Calculated properties

DFT-r2SCAN gives Ba2Sr5 (space group C2/c) a net magnetization of 0.0 Bohr magnetons per atom.